Q: What does HSEsol give for a substitutional Re impurity at the vanadium site in alpha-V2O5 [Pmmn] (1/8 substitution) (remark: doubtful)?
A: The calculated widest gap near the Fermi level is 1.344 eV.
When undoped V2O5 (Pmmn) is measured, the band gap is 2.3 eV.

Q: What does r2SCANh give for a neutral Ca-on-Sn antisite in K2CaSnO4 [P2/m] (32-atom cell)?
A: The calculated widest gap near the Fermi level is 3.177 eV, the net spin moment of the cell is 2 μB and the largest spin moment on one atom is 0.741 μB.